Simulation summary

We ran r2SCAN+rVV10 on Sr$_6$TeSe$_5$ (C2/m) and found that its elastic modulus c$_{46}$ is 11.4 GPa. We ran DFT-HSE06 on HgAl$_2$Te$_4$ (I$\bar{4}$) and found that its calculated direct band gap is 1.96 eV and its calculated E$_{gap}$ with SO coupling is 1.67 eV.